When MnFeO₃ (Ibca) is calculated with r2SCAN+U, the mh* (∥ c) is 1.5 mₑ. When Sr₂ZnNpS₅ (Cmc2₁) is calculated with r2SCAN, the hole effective mass along the a axis is 1.9 mₑ and the mh* (∥ c) is 27 mₑ. We ran r2SCAN+rVV10 on C₃H₄N₄O₂ (P2₁/c) and found that its hole eff. mass (b direction) is 37 mₑ and its hole effective mass at 2° from the c* axis is 44 mₑ. When C₂₆H₃₂Cl₄N₄O₂Pt (P1̄) is calculated with r2SCAN+rVV10, the effective hole mass at 3 degrees from the direction perpendicular to the a–c plane is 8.1 mₑ, the hole eff. mass (18° from [101̄]) is 17 mₑ and the hole eff. mass (14° from [101]) is 33 mₑ. We ran r2SCAN on LaO(O₂) (Cmcm) and found that its mh* (∥ c) is 2.9 mₑ and its hole effective mass along the a axis is 3.3 mₑ. When Rb2MgSiS4 (Fddd) is calculated with r2SCAN+rVV10, the hole eff. mass (b direction) is 1.2 mₑ, the hole effective mass along the a axis is 1.3 mₑ and the mh* (∥ c) is 10 mₑ. We ran r2SCAN on AgGaAl4S8 (P-42m) and found that its mh (∥ ab) is 0.88 mₑ. When Rb₃K₄LiCl₈ (C2/m) is calculated with r2SCAN+rVV10, the mh* (∥ c) is 3.6 mₑ, the hole eff. mass (b direction) is 3.8 mₑ and the effective mass of holes normal to the (100) plane is 5.6 mₑ. When Li2ReF6 (P42/mnm) is calculated with r2SCAN, the mh (∥ ab) is 6.9 mₑ. When HgZnO₂ (Pna2₁) is calculated with r2SCAN, the hole eff. mass (b direction) is 1.9 mₑ, the hole effective mass along the a axis is 6.5 mₑ and the mh* (∥ c) is 21 mₑ. When Rb₂KCdCl₅ (Immm) is calculated with r2SCAN+rVV10, the hole eff. mass (b direction) is 0.59 mₑ, the hole effective mass along the a axis is 15 mₑ and the mh* (∥ c) is 24 mₑ. We ran r2SCAN on CsRbAuF₆ (Cm) and found that its hole eff. mass (b direction) is 42 mₑ.